First-principles data

tetragonal K2PtH2F2 (space group I4/mmm, No. 139) / r2SCAN / density: 5.29 g/cm³ / energy above competing phases: 243 meV/atom / cohesive energy: 3.42 eV/atom / states at Fermi level: 0.11 per eV per atom
trigonal Al2BAs3 (space group P3m1, No. 156), under +3.6% shear between [1-100] and [0001] / GW (G₀W₀@PBE) / calculated band gap: 1.02 eV
monoclinic NbO2(ClO2) (space group P21, No. 4) / r2SCAN+rVV10 / lowest optical vibration: 58 cm⁻¹ / highest vibration at Γ, with the longitudinal shift: 933 cm⁻¹ / total width of the hyperbolic ranges: 653 cm⁻¹ / lowest polar vibration: 58 cm⁻¹
orthorhombic YMnFeO4 (space group Imma, No. 74) / r2SCAN / largest atomic moment: 3.88 μB / magnetisation: 0.00 T / lead of parallel spins over the best other order: -196 meV per magnetic atom
β-cristobalite SiO2 (space group I-42d, No. 122) / PET-OMAD-S (machine-learned potential) / bulk modulus: 22 GPa; vs expt.: SiO2 (amorphous, fused silica): bulk modulus 37 GPa (approximate value)
LiNiCr3S6 (space group R3) / r2SCAN / density: 3.88 g/cm³ / cohesive energy: 4.15 eV/atom
stumpflite (PtSb) / PBEsol / logarithmic mean energy of the phonons that couple: 8.2 meV / London penetration depth without defects: 38 nm / coherence length without defects: 575 nm / spread of the superconducting gap over the Fermi surface: 86 % / product of λ and the phonons' mean square energy: 63 meV²
NaCa2 (space group I4/mmm) / r2SCAN / calculated band gap: 0.00 eV
rhombohedral Na3VO4 (space group R3c, No. 161) / r2SCAN / net moment: 0.00 μB/atom
BAlN2 (space group P-4m2) / LDA / volume: 7.8 Å³/atom
Cs2MgSn4 (space group F-43m) / r2SCAN / volume: 41.7 Å³/atom
chalcopyrite-type NaPN2, (001) in-plane biaxial strain of +3% / PBEsol / lowest optical phonon at the zone centre (negative if imaginary): 144.7 cm⁻¹ / mean lattice thermal conductivity at 300 K: 13.84 W/(m K) / lattice thermal conductivity across the c axis at 300 K: 15.18 W/(m K) / lattice thermal conductivity along the c axis at 300 K: 11.17 W/(m K) / mean lattice thermal conductivity at 300 K with a single isotope of each element: 13.85 W/(m K)